Compound	Symmetry	Method	Result
RhCo3	P2_1/m, #11	LDA	volume of the unit cell (Z = 2) 87.44 Å³
zinc blende BeTe	-	r²SCAN+rVV10	unit-cell volume (Z = 4) 180.5 Å³
Li2PdH4	I4/mmm, #139	PBE	cell volume (Z = 2) 134.2 Å³
4H hexagonal Ag	-	PET-MAD-S 1.6 (machine-learned potential)	cell volume 69.84 Å³; number of atoms in the cell 4; volume per atom 17.46 Å³
Co2CuAl	C2/c	PBEsol	unit cell volume 180.0 Å³; number of formula units Z 4
PtAlGa	F-43m, #216	MACE-MPA-0 (machine-learned potential)	unit cell volume 212.1 Å³; number of atoms in the cell 12
Rb3Gd2Cl9	P-3m1, #164	PBE+U	volume of the conventional unit cell 477.5 Å³; number of atoms in the cell 14
Y2CrC2	C2/m, #12	r2SCAN	unit cell volume 326.6 Å³; number of atoms in the cell 20
ScCuSi2As4	I-4	r2SCAN	conventional cell volume 357.0 Å³; number of atoms in the cell 16
RuCoPd2Si8	P4mm, #99	PBE	unit cell volume 180.7 Å³; number of formula units Z 1
Sr3ZrHfSnO9	Amm2, #38	MACE-MPA-0 (machine-learned potential)	unit-cell volume 428.1 Å³; number of atoms in the cell 30
MoRu2Be	Fm-3m, #225	PBE	cell volume 211.5 Å³; number of atoms in the cell 16; volume per atom 13.22 Å³
GeSiO4	P2, #3	r2SCAN	cell volume V 235.2 Å³; number of atoms in the cell 18; volume per atom 13.07 Å³
Sn3MoTe3O2F16	C2, #5	r²SCAN+rVV10	conventional cell volume 1582 Å³; number of atoms in the cell 100
Rb3VSeTe3	R3m	LDA	unit cell volume (hexagonal axes) 865.7 Å³; number of atoms in the cell 24
LiMg4Au5Ge5	I-4, #82	PBEsol	cell volume V 579.9 Å³; number of atoms in the cell 30